Calculated properties

HoCu4Au (F-43m) by r²SCAN (remark: 4f moments left out) → magnetic moment 0.00 μB per formula unit
half-Heusler ErNiBi by HSE06 (remark: other calculations of this phase find no net moment) → magnetic moment 3.00 μB per formula unit
Cs<sub>2</sub>TlBiSe<sub>3</sub> (P2<sub>1</sub>3, No. 198) by r2SCAN+rVV10 → magnetic moment 0.00 μB per formula unit
HgBe<sub>4</sub>Te<sub>4</sub>S (R3m, No. 160) by r²SCAN → magnetic moment 0.00 μB per formula unit